DFT results

r2SCAN+rVV10 shifted to the HSE06 gap gives NaBaSbSe3 (P21/c) a refractive index at 589 nm (at 3° from c) of 2.63, a refractive index at 589 nm (along b) of 2.83 and a refractive index at 589 nm (nearly perpendicular to the bc plane) of 3.03.
r²SCAN predicts that a (100)-oriented GaIr2CaSi surface (P4/nmm, No. 129) has a work function of 4.08 eV.
r²SCAN predicts that IrCa2O4 (P-62m, No. 189) has a mean Bader basin volume (Ca) of 11.2 Å³, a mean Bader basin volume (Ir) of 12.9 Å³ and a mean Bader basin volume (O) of 12.2 Å³.
r²SCAN gives PdLaSi (I4_1md, No. 109) (uniaxial ε_[110] = +2.25%, ε⊥ = 0) (remark: without LO-TO splitting) a highest zone-center phonon of 293 cm⁻¹.
PET-OMat-S (machine-learned potential) gives ScYSeS (Cm, No. 8) a volume of 21.1 Å³ per atom.
r2SCAN+rVV10 shifted to the HSE06 gap predicts that C34H38N4O2 (P-1) has a refractive index at long wavelengths of 2.18, an electronic permittivity of 4.73, a birefringence at long wavelengths of 1.269, a birefringence at 589 nm of 2.001, an onset of direct absorption at 1 per μm of 1.78 eV and a calculated onset above band gap of 0.04 eV.
rVV10 gives V3Se2 (I4/mmm, No. 139) a density of states within about 0.4 eV of the Fermi level of 0.824 states/eV per atom and a highest zone-centre vibration of the computed cell of 348.7 cm⁻¹.
r²SCAN gives Al6Zr2Y (P6/mmm, No. 191) an interband ε2 (3 eV) of 21 and an interband ε2 (5 eV) of 11.
r²SCAN predicts that Sr2PdGa3 (Pmm2) has an absorption of a small sphere in water (400 to 700 nm) of 28 μm²/μm³ and an absorption of a small sphere in water (700 to 1350 nm) of 7.1 μm²/μm³.
r²SCAN predicts that MnCoO3 (C2/m, No. 12) has a mean spins with what they induce (Co) of 2.91 μB and a mean spins with what they induce (Mn) of 2.91 μB.
r²SCAN predicts that NiPa2Si3 (Pmm2, No. 25) has a colour CIELAB (L*) of 76, a colour CIELAB (a*) of 1, a colour CIELAB (b*) of 2 and a colour CIELAB (C*) of 2.
r²SCAN gives BaNi2P4 (Immm) an elastic constant (C44) of 49.9 GPa, an elastic constant (C55) of 63.3 GPa and an elastic constant (C66) of 67.0 GPa.
r2SCAN + SOC predicts that NbAgS3 (Cmcm, No. 63) (remark: The undoped crystal's own electrons and holes change the coefficient by 10 μV/K or more up to 10¹⁹ per cm³ at 300 K, up to 10²⁰ at 600 K and up to 10²⁰ at 900 K, and the second set's often at heavier doping and lower temperature too. Those values hang on the overlap, and on giving electrons and holes the same relaxation time. r2SCAN can close a real gap. HSE06 gives these bands a gap of 0.29 eV) has a undoped Seebeck coefficient (a, 300 K) of -7 μV/K, a undoped Seebeck coefficient (a, 600 K) of -8 μV/K, a undoped Seebeck coefficient (a, 900 K) of -13 μV/K, a undoped Seebeck coefficient (b, 300 K) of -25 μV/K, a undoped Seebeck coefficient (b, 600 K) of -22 μV/K and a undoped Seebeck coefficient (b, 900 K) of -12 μV/K.
r²SCAN gives CrP2 (Cmc2_1, No. 36) a magnetic moment of 0.00 μB per atom.
r2SCAN+rVV10 predicts that HgAg2SrBr6 (R3, No. 146) has an energy above hull of 55 meV/atom, a cohesive energy of 2.80 eV/atom, a density of 5.53 g/cm³ and a formation energy with spin-orbit coupling of -1.003 eV/atom.
HSE06 predicts that a N interstitial in melt-quenched amorphous TiO2 (remark: this method failed its lab check; a learned potential made the glass) has a standard deviation over sites of the transition level above valence band (+1/0) of 0.16 eV, a standard deviation over sites of the transition level above valence band (0/-1) of 0.27 eV, a standard deviation over sites of the transition level above valence band (-1/-2) of 0.29 eV, a standard deviation over sites of the transition level above valence band (-2/-3) of 0.62 eV, a standard deviation over sites of the transition level above valence band (0/-2) of 0.16 eV and a standard deviation over sites of the transition level above valence band (-1/-3) of 0.38 eV.
r²SCAN gives Zn3Ti3C (Fd-3m, No. 227) a bulk modulus of 141 GPa.
r²SCAN predicts that a (102)-oriented AlFe surface (P2_1/m, No. 11) has a surface energy of 1.81 J/m².
r2SCAN+rVV10 gives AuCoTe4 (P2/m, No. 10) a mean Bader basin volume (Co) of 12.5 Å³, a mean Bader basin volume (Au) of 23.5 Å³ and a mean Bader basin volume (Te) of 28.9 Å³.
rVV10 gives TiHf2Te6 (P-3m1, No. 164) ((0001) biaxial strain, ε∥ = +2%, ε⊥ = 0) a lowest optical phonon at the zone centre (negative if imaginary) of 16.97 cm⁻¹.
MACE-MPA-0+D3(BJ) (machine-learned potential) predicts that AgNaBeSiSe4 (I-4, No. 82) (uniaxial strain ε = -0.8% along [110]) has a volume of 21.8 Å³ per atom.
r²SCAN gives Cu12RuO16P3 (Cm, No. 8) a formation energy of -1.09 eV per atom.
r2SCAN with HSE06 band edges predicts that interstitial H in K4(H2P2O7)2·H2O (C2/c, No. 15) (Δμ at the growth limit of lowest defect ΔHf) has a formation energy with Fermi level at valence band top (charge +1) of -2.31 eV and a formation energy with Fermi level at valence band top (charge -1) of 5.99 eV.
r²SCAN gives Ca2Pd5Bi (I4mm) a unscreened plasma energy of free electrons of 3.67 eV, a least unscreened plasma energy over polarisations of 3.53 eV, a lowest plasmon of 8.88 eV, a plasmonic quality −ε1/ε2 at 633 nm of 0.07, a sunlight absorbed by an opaque piece of 42 % and a daylight through a 10 nm film of 29 %.
vdW-DF2 predicts that VLaO4 (I4_1/a, No. 88) (I41/a starting geometry) has an energy relative to the I41/amd structure of 15.35 meV/atom.
HSE06 predicts that Ag2BiScS4 (P2/m) has an electronic permittivity of 9.89, a refractive index of 3.15, a birefringence of 0.391, a reflectance below the gap of 0.268 and an electronic polarisability of 29.9 Å³ per formula unit.
r2SCAN with HSE06 band edges predicts that Al at the Ge position in Ca4GeN4 (P2_1/c, No. 14) (Δμ at the growth limit of lowest defect ΔHf) has a formation energy with Fermi level in mid gap of 0.67 eV.
SCAN gives Pd5SbGe (P4/mmm, No. 123) a calculated band gap of 0.00 eV.
r²SCAN gives BaCN2 (R-3c) an energy above hull of 53 meV/atom, a cohesive energy of 5.70 eV/atom and a density of 3.68 g/cm³. In experiments on BaCN2 (orthorhombic, Pn21a or Pnma), the density is 3.11 g/cm³ (single crystal, X-ray density, X-ray diffraction).
LDA gives CdNaKS2 (I-4m2, No. 119) (remark: doubtful) a mean electronic relative permittivity of 4.874 and a long-wavelength refractive index (mean over directions) of 2.208.
r2SCAN+rVV10 shifted to the HSE06 gap gives Mo2SeS3 (P-6m2, No. 187) a refractive index at 589 nm (across c) of 4.94 and a refractive index at 589 nm (along c) of 3.28.
r²SCAN gives Ga2MgY2 (P4/mbm, No. 127) a field gradient Vzz (Ga) of 4.12 ×10²¹ V/m², a field gradient's asymmetry (Ga) of 0.92, a quadrupole coupling size (Ga) of 17.0 MHz and a highest NQR line (Ga) of 9.64 MHz.